First-principles data

At the DFT-r2SCAN level, MnGe (P2$_{1}$3, no. 198) (absolute temperature 600 K) shows a median phonon MFP for thermal transport of 14 nm, a median group velocity of heat-carrying phonons of 2.5 km/s and a median relaxation time of heat-carrying phonons of 4.0 ps. According to DFT-HSE06, K$_{2}$OsO$_{2}$Br$_{4}$ (I4/mmm, no. 139) has a calculated min. direct gap of 2.94 eV, a calculated band gap with SOC of 2.94 eV and a calculated SOC-corrected minimum direct gap of 2.94 eV. At the DFT-r2SCAN level, La$_{2}$FeNiSi$_{4}$ (Amm2, no. 38) shows an average volume per atom of 18.3 Å³/atom. At the DFT-HSE06 level, Hf$_{4}$GeSn$_{3}$ (P$\bar{4}$3m, no. 215) (constrained to the Pb$_{4}$GeSn$_{3}$ lattice) shows a lowest ω$_{opt}$(Γ) (< 0 if imaginary) of 39.77 cm-1. According to DFT-r2SCAN, Co$_{2}$RuIr (I$\bar{4}$m2, no. 119) has a Co 3d projected DOS at the Fermi level (states/eV per Co atom) of 1.13, a Ru 4d projected DOS at the Fermi level (states/eV per Ru atom) of 1.21 and an Ir 5d projected DOS at the Fermi level (states/eV per Ir atom) of 0.85. At the r2SCAN+rVV10 level, Ac2 P6 Sr3 U1 (C2/m) shows a distance to the convex hull of 54 meV atom⁻¹, a cohesive energy of the solid of 4.80 eV atom⁻¹, a theoretical density of 5.57 g/cc and a spin-orbit-corrected formation energy per atom of -1.413 eV atom⁻¹. At the HSE06, as a correction to r2SCAN+rVV10 level, a Pb$_{2}$Hf$_{2}$Ge$_{11}$O$_{30}$(10$\bar{1}$5) slab (P$\bar{3}$1m, no. 162) shows a surface HSE06 ionisation potential (IP) of 9.04 eV and a HSE06 electron affinity of the most stable surface of 6.48 eV. At the r2SCAN+rVV10 level, Li$_{2}$MnSn$_{2}$Ta$_{4}$S$_{9}$ (R3m, no. 160) shows a total magnetic moment per atom of 0.00 μB/atom.